First-principles data

Formula	Symmetry	Functional	Energy of mixing from Co and Pd in the P63/mmc structure [meV/atom]
hexagonal CoPd3	P6_3/mmc	MEAM (force field)	-87.67